{"formula": "Ba3RuO7", "sg": "P4/mbm", "xc": "DFT-r2SCAN", "hull distance [meV/atom]": 136, "cohesion energy [eV per atom]": 4.95, "total DOS at the Fermi energy [per eV per atom]": 0.18, "bare Sommerfeld coefficient [mJ/(mol K²)]": 4.6, "ρ [g cm⁻³]": 6.04}
{"formula": "Ra4PBr4", "sg": "C2/m", "xc": "r2SCAN+rVV10", "hull distance [meV/atom]": 91, "cohesion energy [eV per atom]": 3.72, "total DOS at the Fermi energy [per eV per atom]": 0.38, "bare Sommerfeld coefficient [mJ/(mol K²)]": 8.10, "ρ [g cm⁻³]": 5.35, "formation energy E_f calculated with spin–orbit coupling (SOC) [eV per atom]": -1.919}
{"formula": "Ti4Ir2N", "sg": "Fd-3m", "xc": "DFT-r2SCAN", "hull distance [meV/atom]": 23, "cohesion energy [eV per atom]": 6.58, "total DOS at the Fermi energy [per eV per atom]": 0.92, "bare Sommerfeld coefficient [mJ/(mol K²)]": 15.26, "ρ [g cm⁻³]": 10.04, "formation energy E_f calculated with spin–orbit coupling (SOC) [eV per atom]": -1.191}
{"formula": "Mg6Pt5Ga", "sg": "Immm", "xc": "DFT-r2SCAN", "hull distance [meV/atom]": 68, "cohesion energy [eV per atom]": 4.24, "total DOS at the Fermi energy [per eV per atom]": 0.28, "bare Sommerfeld coefficient [mJ/(mol K²)]": 7.8, "ρ [g cm⁻³]": 10.41, "formation energy E_f calculated with spin–orbit coupling (SOC) [eV per atom]": -0.746}
{"formula": "Y2Rh2Sn3", "sg": "C2/m", "xc": "DFT-r2SCAN", "hull distance [meV/atom]": 73, "cohesion energy [eV per atom]": 4.90, "total DOS at the Fermi energy [per eV per atom]": 0.56, "bare Sommerfeld coefficient [mJ/(mol K²)]": 9.31, "ρ [g cm⁻³]": 8.11, "formation energy E_f calculated with spin–orbit coupling (SOC) [eV per atom]": -0.773}
{"formula": "AgNiSe2", "sg": "P63/mmc", "xc": "DFT-r2SCAN", "hull distance [meV/atom]": 59, "cohesion energy [eV per atom]": 3.36, "total DOS at the Fermi energy [per eV per atom]": 0.44, "bare Sommerfeld coefficient [mJ/(mol K²)]": 4.20, "ρ [g cm⁻³]": 6.50}
{"formula": "ErPdGa2", "sg": "Cmcm", "xc": "DFT-r2SCAN", "hull distance [meV/atom]": 0.0, "total DOS at the Fermi energy [per eV per atom]": 0.36, "bare Sommerfeld coefficient [mJ/(mol K²)]": 3.40, "ρ [g cm⁻³]": 9.57}
{"formula": "Ho2InGe2", "sg": "P4/mbm", "xc": "DFT-r2SCAN", "hull distance [meV/atom]": 5, "total DOS at the Fermi energy [per eV per atom]": 0.44, "bare Sommerfeld coefficient [mJ/(mol K²)]": 5.20, "ρ [g cm⁻³]": 8.79}
{"formula": "SrPt2SnSb", "sg": "P21/m", "xc": "DFT-r2SCAN", "hull distance [meV/atom]": 46, "cohesion energy [eV per atom]": 4.64, "total DOS at the Fermi energy [per eV per atom]": 0.41, "bare Sommerfeld coefficient [mJ/(mol K²)]": 4.85, "ρ [g cm⁻³]": 10.18, "formation energy E_f calculated with spin–orbit coupling (SOC) [eV per atom]": -0.820}
{"formula": "Ba2CuGe3", "sg": "Fmmm", "xc": "DFT-r2SCAN", "hull distance [meV/atom]": 0.0, "cohesion energy [eV per atom]": 3.87, "total DOS at the Fermi energy [per eV per atom]": 0.15, "bare Sommerfeld coefficient [mJ/(mol K²)]": 2.04, "ρ [g cm⁻³]": 5.77}
{"formula": "La3Cu4Ag2", "sg": "C2/m", "xc": "DFT-r2SCAN", "hull distance [meV/atom]": 22, "cohesion energy [eV per atom]": 3.89, "total DOS at the Fermi energy [per eV per atom]": 0.63, "bare Sommerfeld coefficient [mJ/(mol K²)]": 13.32, "ρ [g cm⁻³]": 7.40}
{"formula": "Cs2CmBr6", "sg": "P-3m1", "xc": "r2SCAN+rVV10", "hull distance [meV/atom]": 73, "cohesion energy [eV per atom]": 3.43, "total DOS at the Fermi energy [per eV per atom]": 0.63, "bare Sommerfeld coefficient [×10⁻⁴ k_B/K per atom]": 1.79, "ρ [g cm⁻³]": 5.10, "total magnetic moment [μB per formula unit]": 6}